Calculated properties

- Sr2BiScO6 (space group #14): r²SCAN+SOC hole-band spin splitting 0.00 meV, valence-band spin-splitting constant 0.00 eV Å, spin splitting Δ_CB 0.00 meV, spin-splitting coefficient α_CB 0.00 eV Å
- melt-quenched amorphous Se67As18Ge15: r²SCAN+rVV10 (remark: a learned potential made the glass; its conductivities tend to be high) Cahill minimum lattice thermal conductivity at 300 K 0.25 W/m·K, Cahill-Pohl minimum thermal conductivity at high temperature 0.25 W/m·K, v_L 2.12 km/s, transverse sound velocity v_t 1.13 km/s
- MnNiAs (space group #62): r2SCAN meta-GGA volumetric mass density 7.53 g/cc, formation energy with respect to competing phases 17 meV/atom, cohesive energy 3.98 eV atom⁻¹, DOS at E_F 0.24 per eV per atom
- Fe2CoPt3 (space group P2/m): r²SCAN+rVV10 cell volume per atom 13.6 Å³ per atom
- Cs2LiAsBr6 (space group #225): r²SCAN+rVV10 electron effective mass m_n* (density of states) 1.3 mₑ, effective density of states for electrons at T = 300 K 3.6e+19 cm^-3, energy separation between the two lowest conduction bands 1.11 eV, hole mass 1.4 mₑ, hole DOS mass m_dh 6.5 mₑ, effective density of states at the valence band edge at 300 K 4.1e+20 cm^-3
- Ag3Zn (space group #12): r2SCAN meta-GGA Ag-4d N(E_F) per eV per Ag atom 0.037, Zn-3d N(E_F) per eV per Zn atom 0.005
- KTaVO5 (space group #15): HSE06 hybrid DFT maximum absolute site-projected moment within V spheres 0.73 μB
- Sr3WN4 (space group #31), W self-interstitial: r²SCAN with HSE06 band edges (remark: further charges may be stable) number of unpaired electrons per defect of charge +4 0.00, number of unpaired electrons per defect of charge +2 0.00, number of unpaired electrons per defect of charge +1 1, number of unpaired electrons per defect of charge 0 0.00
- hexagonal K3Bi (space group #194): r²SCAN+rVV10 electron effective mass m_n* (density of states) 0.11 mₑ, effective density of states for electrons at T = 300 K 9.5e+17 cm^-3, energy separation between the two lowest conduction bands 1.90 eV, hole mass 4.1 mₑ, hole DOS mass m_dh 27 mₑ, effective density of states at the valence band edge at 300 K 3.5e+21 cm^-3
- TlSe-type TlS: HSE06+SOC intrinsic thermopower at 600 K with a scattering rate proportional to the density of states 150 μV K⁻¹, intrinsic thermopower at 900 K with a scattering rate proportional to the density of states 160 μV K⁻¹
- ZnInVCl6 (space group C2): r²SCAN+U+rVV10 total magnetic moment per atom 0.22 Bohr magnetons per atom
- HgB2C8N8 (space group P-3m1), on the lattice of ZnB2C8N8: r²SCAN+D3(BJ) C33 54.24 GPa, C44 9.80 GPa, VRH Poisson's ratio 0.419
- C6H12Cl2CuN4O4 (space group #14): HSE06 hybrid DFT maximum absolute site-projected moment within Cu spheres 0.78 μB
- Sr2Cu4BiAs3 (space group P-4m2): r2SCAN meta-GGA (remark: metallic, and in good metals electrons carry most of the heat) Pugh's ratio B/G 2.89, longitudinal wave velocity 3.94 km/s, shear wave velocity 1.92 km/s, average sound speed v_avg 2.15 km/s, characteristic Debye temperature Θ 236 K, amorphous limit of the lattice thermal conductivity 0.59 W/m·K
- CuSi2P3 (space group #9), hole-type charge carriers: r²SCAN+SOC (remark: The undoped crystal's own electrons and holes change the coefficient by 10 μV/K or more up to 10¹⁸ per cm³ at 600 K and up to 10¹⁹ at 900 K, and the second set's often at heavier doping and lower temperature too. Those values, of which some even have their sign reversed, hang on the gap, and on giving electrons and holes the same relaxation time. r2SCAN usually makes a gap too narrow. HSE06 gives these bands a gap of 0.98 eV) thermoelectric power at 300 K and a carrier density of 1e+18 cm⁻³ 548 μV K⁻¹, thermoelectric power at 300 K and a carrier density of 1e+19 cm⁻³ 352 μV K⁻¹, thermoelectric power at 300 K and a carrier density of 1e+20 cm⁻³ 167 μV K⁻¹, thermoelectric power at 300 K and a carrier density of 1e+21 cm⁻³ 31 μV K⁻¹
- wurtzite AlN (space group P63mc), Sc on Al's site next to Si on Al's site: HSE06 hybrid DFT (+1/0) CTL above the VBM 5.12 eV, (+1/0) CTL below the CBM 0.47 eV, (0/-1) CTL above the VBM 5.32 eV, (0/-1) CTL below the CBM 0.28 eV
- La2Ni4GaSn3 (space group #115): r2SCAN meta-GGA density of states at the Fermi level 0.70 per eV per atom
- Sr2GaTaO6 (space group I4/m): r²SCAN, harmonic lowest Γ-point optical phonon frequency (r2SCAN, negative if imaginary) 22 cm-1, r2SCAN maximum zone-center phonon frequency without the nonanalytic correction 854 cm-1, r2SCAN frequency of the softest cell-doubling mode (imaginary shown as negative) 48 cm-1, largest-magnitude imaginary frequency in the r2SCAN phonon spectrum (shown as negative, 0 if none) 0 cm-1, phonon cutoff frequency from r2SCAN 854 cm-1, ⟨ω_ph⟩ (r2SCAN) 320 cm-1
- Ca2CuAu3Ga4 (space group #115): r2SCAN meta-GGA calculated fundamental gap including spin–orbit effects 0.00 eV
- FeCoPt2 (space group #139): r2SCAN meta-GGA volumetric mass density 15.35 g/cc, formation energy with respect to competing phases -28 meV/atom, cohesive energy 5.48 eV atom⁻¹, DOS at E_F 0.43 per eV per atom
- Tl2SbBr5 (space group #5): r²SCAN+rVV10 zz component of the Tl electric-field-gradient tensor in its principal axis system 3.39 ×10²¹ V/m², EFG asymmetry parameter η at the Tl site 0.61, zz component of the Sb electric-field-gradient tensor in its principal axis system 1.23 ×10²¹ V/m², EFG asymmetry parameter η at the Sb site 0.49, magnitude of the Sb quadrupole coupling constant 16.2 MHz, frequency of the uppermost Sb NQR line 4.65 MHz
- Sr2MnPt3Sb4 (space group #115): r2SCAN meta-GGA volumetric mass density 9.15 g/cc
- Pr3UO6Cl3 (space group #176), at 600 kelvin: r2SCAN meta-GGA median phonon mean free path for heat conduction 6.8 nm, thermal-conductivity-weighted median phonon group velocity 2.3 km/s, median lifetime of heat-carrying phonons 2.7 ps
- PbSnSe2 (space group #38): PET-OMAD-S (machine-learned potential) (remark: doubtful: it includes the strain energy of another functional's geometry) formation enthalpy -0.46 eV atom⁻¹
- CdBi2 (space group #139): r²SCAN+rVV10 density of states at the Fermi level 0.44 per eV per atom
- Magnéli phase V3O5 (space group #13): HSE06 hybrid DFT calculated E_g (direct) 2.03 eV, volumetric mass density 4.73 g/cc, formation energy with respect to competing phases -14 meV/atom; vs measured: optical gap 0.62 eV (monoclinic, low-temperature, below the 430 K transition, optical data), density 4.73 g/cm³
- PtS2Cl6 (space group #2), at 2 GPa: TASK (remark: doubtful) direction-averaged hole mass m_h (harmonic mean) 2.178 mₑ
- SiF4 (space group #15): r²SCAN+D3(BJ) (remark: doubtful) direction-averaged hole mass m_h (harmonic mean) 6.818 mₑ
- amorphous Ga0.9Al0.1O1.5–GaN interface: r²SCAN with hybrid band edges (remark: a learned potential made the glass; this method failed a lab check: barrier for electrons) conduction band discontinuity (Ga0.9Al0.1O1.5 minus GaN) 0.705 eV
- tetragonal Cu2CdSnTe4 (101) on top of tetragonal NbO2 (100): r²SCAN+rVV10 interface separation energy 0.845 J/m^2, closest atomic contact across the interface 2.10 angstrom, interface dipole potential step ΔV 0.637 eV
- CoMn3B2 (space group #42): HSE06 hybrid DFT (remark: doubtful) lowest zone-center optical phonon frequency (negative if imaginary) -336.8 cm-1
- LaCuGe (space group #109): r2SCAN meta-GGA interband part of Im ε(ω) at a photon energy of 3 eV 12, interband part of Im ε(ω) at a photon energy of 5 eV 9.5